Computed values

According to r²SCAN with spin–orbit coupling, Ba2MgP2 in Cmc21 has an intrinsic Seebeck coefficient at 600 K of -426 uV/K and an intrinsic Seebeck coefficient at 900 K of -364 uV/K. At the HSE06+D3 level, ZnSrAsI in R-3m shows a frequency of the lowest Γ-point optical mode (negative values denote imaginary frequencies) of 29.54 1/cm.